Simulation summary

BaRu2Al9 (space group P6/mmm)
functional: r2SCAN
11 component of the elastic stiffness tensor in Voigt notation: 135 GPa
12 component of the elastic stiffness tensor in Voigt notation: 81.1 GPa
13 component of the elastic stiffness tensor in Voigt notation: 51.8 GPa
33 component of the elastic stiffness tensor in Voigt notation: 124 GPa
44 component of the elastic stiffness tensor in Voigt notation: 66.6 GPa

C12H9F3N2Si (space group P-1)
functional: r²SCAN+rVV10
formation energy relative to the convex hull: 273 meV/atom
energy of cohesion: 5.25 eV/atom
calculated density: 1.65 g/cm³

scandium arsenate (ScAsO4) (space group Cmcm)
functional: r2SCAN
mean phonon frequency ⟨ω⟩ for Sc atoms: 264 cm^-1
mean phonon frequency ⟨ω⟩ for As atoms: 332 cm^-1
mean phonon frequency ⟨ω⟩ for O atoms: 468 cm^-1

GeSi3TiW (space group C2)
functional: PBEsol
average volume per atom: 13.9 A^3/atom